Simulation summary

1. Ni3Zn5 (Cmmm): r²SCAN plasma frequency 5.40 eV, rms Fermi velocity 5.59 ×10⁵ m/s, resistivity times mean free path 11.1 ×10⁻¹⁶ Ω m², lowest plasma frequency 4.65 eV, highest plasma frequency 6.20 eV, resistivity times mean free path along best axis 9.34 ×10⁻¹⁶ Ω m²
2. CMoTi (Pmn21): PBEsol (remark: doubtful) electron-phonon coupling constant λ 0.156, electrons' mean free path at 300 K 9.863 nm
3. CeAl2 (cerium dialuminide) (Fd-3m): PBEsol elastic constant C33 169 GPa, elastic constant C44 40.4 GPa, elastic constant C66 40.4 GPa
4. SrVN2 (P21/c): r²SCAN mean Bader basin volume (Sr) 17.8 Å³, mean Bader basin volume (V) 9.1 Å³, mean Bader basin volume (N) 16.5 Å³
5. AlCu2Ta (P4mm): WC (remark: doubtful: it includes the strain energy of another functional's geometry) formation energy -0.1 eV per atom
6. Sr4RhTaO8 (Cmmm), Sr vacancy, site 4j at 0 0.15 0.5: r2SCAN with HSE06 band edges (remark: further charges may be stable) transition level above valence band (-1/-2) 0.90 eV, transition level below conduction band (-1/-2) 2.60 eV
7. hexagonal lanthanum oxide, N-Hf pair (N_O–Hf_La): HSE06 (remark: a level of Hf_La–N_O(-1) may be missing) transition level above valence band (0/-1) 4.89 eV, transition level below conduction band (0/-1) 0.42 eV
8. Se2Te4W3 (P-6m2): r2SCAN+rVV10 shifted to the HSE06 gap refractive index at 589 nm (across c) 4.71, refractive index at 589 nm (along c) 3.54
9. Sr3CoN3 (P63/m), at 300 K: r²SCAN cubic forces at classical thermal displacements percent of harmonic 19, four phonon percent of heat carrying phonons scattering 5, tunnelling percent of conductivity 3
10. HIOSr (P63mc), under an applied pressure of 1.5 GPa: PBEsol lowest optical phonon at the zone centre (negative if imaginary) 29.23 cm⁻¹, mean electronic relative permittivity 3.706, long-wavelength refractive index (mean over directions) 1.925, birefringence (extraordinary less ordinary index) -0.021
11. PtSi4C4Sn (P3m1), +0.5% biaxial strain in the (11-20) plane: PET-OMat-S (machine-learned potential) lowest optical phonon at the zone centre (negative if imaginary) 51.53 cm⁻¹
12. Al20PrTi2 (Fd-3m): r²SCAN (remark: metallic, and in good metals electrons carry most of the heat) bulk over shear modulus 1.46, longitudinal sound speed 7.37 km/s, transverse sound speed 4.41 km/s, mean sound speed 4.88 km/s, Debye temperature 564 K, minimum lattice thermal conductivity 1.4 W/(m K)
13. Li2Mo2O10Pu (P-1): r2SCAN+U energy above hull 7 meV/atom, density 4.48 g/cm³
14. AcO4W (C2/c): r2SCAN+U shifted to the HSE06 gap computed onset above band gap 0.20 eV, onset of direct absorption at 10 per μm 4.29 eV, direct absorption at 589 nm 0.73 per μm, efficiency of an ideal solar cell 0.5 μm thick by direct absorption 18.4 %
15. BaAl(BO3)F2 (P-62c), Al vacancy: r2SCAN with HSE06 band edges unpaired electrons (charge +2) 1, unpaired electrons (charge +1) 2, unpaired electrons (charge 0) 3, unpaired electrons (charge -1) 2, unpaired electrons (charge -2) 1, unpaired electrons (charge -3) 0.00
16. V2O3F3 (P1): r2SCAN+U elastic constant (C11) 80.0 GPa, elastic constant (C12) -35.7 GPa, elastic constant (C13) 14.5 GPa, elastic constant (C22) 83.9 GPa, elastic constant (C23) 27.2 GPa, elastic constant (C33) 131 GPa